First-principles data

In3B2As5 (space group I-4m2) by r2SCAN => cell volume 437.5 Å³, number of formula units Z 2, volume per atom 21.88 Å³
K2CuIn3Se6 (space group C2/c) by PBE+D3 => unit cell volume 2778 Å³, number of formula units Z 8
Na2BaPtO4 (space group I-4m2) by r²SCAN+D3(BJ)-ATM => unit-cell volume 241.1 Å³, number of atoms in the cell 16
Hf3Ti2Ga3 (space group P6_3/mcm) by r2SCAN => unit cell volume 289.8 Å³, number of atoms in the cell 16, volume per atom 18.11 Å³
BaAgP (space group P6_3/mmc) by PBEsol => volume of the unit cell (6 atoms) 150.2 Å³, volume per atom 25.04 Å³
CaY2InC (space group P4/mmm) by r2SCAN => volume of the conventional unit cell 122.1 Å³, number of atoms in the cell 5
ilmenite NaBiO3 by revTPSS => unit-cell volume (hexagonal axes) 443.1 Å³, number of atoms in the cell 30
In2AlPSb2 (space group Imm2) by PBEsol => unit-cell volume 349.6 Å³, number of atoms in the cell 12
TiV3Ru4 (space group Im-3m) by r2SCAN => unit cell volume (16 atoms) 219.7 Å³
Sr2MgCdAl8 (space group Immm) by HSE06 => unit cell volume 540.6 Å³, number of atoms in the cell 24, volume per atom 22.52 Å³
LaSrO2Br (space group I4mm) by SevenNet-l3i5+D3(BJ) (machine-learned potential) => cell volume V (10 atoms) 224.3 Å³
OsBeGe (space group P4/nmm) by r2SCAN => unit-cell volume (Z = 2) 76.08 Å³
SrMgSi3 (space group I-4m2) by r2SCAN => conventional cell volume 210.8 Å³, number of formula units Z 2, volume per atom 21.08 Å³
post-perovskite MgGeO3 (space group Cmcm) by PBEsol => unit cell volume (Z = 4) 184.2 Å³
A15 Nb3Sn (space group Pm-3n) by PBEsol => unit-cell volume (Z = 2) 145.1 Å³
Hf2Ta3WC6 (space group P-3m1) by PBEsol => unit-cell volume 134.3 Å³, number of formula units Z 1
ReAlPb (space group I4mm) by SOGGA => unit cell volume (Z = 2) 103.2 Å³
Ca3Ga2O6 (space group I4/mmm) by HSE06 => volume of the conventional unit cell (Z = 2) 269.5 Å³
Sn4Pb2S3Te3 (space group P2/m) by r2SCAN => cell volume (12 atoms) 361.1 Å³
Ru2Ni2Cu (space group I4/mmm) by PBEsol => unit cell volume 118.2 Å³, number of atoms in the cell 10
Si2GeO6 (space group C222) by rigid-ion Morse (force field) => unit cell volume 268.0 Å³, number of formula units Z 2
Ca2YAl (space group P4mm) by r2SCAN => unit cell volume 129.0 Å³, number of atoms in the cell 4, volume per atom 32.25 Å³
Cs2MgSn3Se8 (space group P2_12_12_1) by HSE06+D3 => cell volume (Z = 4) 1768 Å³, volume per atom 31.57 Å³
NiGe (space group P2_13) by BEEF-vdW => unit-cell volume (8 atoms) 107.1 Å³, volume per atom 13.39 Å³
Cs6AuPb8 (space group R-3) by r2SCAN => unit cell volume (hexagonal axes, Z = 3) 2172 Å³
SrGd2Mg2 (space group I4/mmm) by PBE => volume of the unit cell (Z = 2) 323.0 Å³
ZnBe2Se3 (space group Imm2) by r²SCAN+rVV10 => unit cell volume (Z = 2) 224.5 Å³
InGa2SbAs2 (space group P3m1) by LDA => unit cell volume 156.2 Å³, number of atoms in the cell 6
Nb6SnBi (space group Pm-3) by MACE-MPA-0 (machine-learned potential) => unit cell volume (Z = 1) 152.9 Å³
SrSnN2 (space group R-3m) by r2SCAN => cell volume (hexagonal axes, 12 atoms) 173.5 Å³
Ca2SnSe3 (space group Immm) by LDA => volume of the conventional unit cell 301.2 Å³, number of formula units Z 2
MoNi5Al4 (space group P4/mmm) by r2SCAN => unit cell volume (10 atoms) 119.3 Å³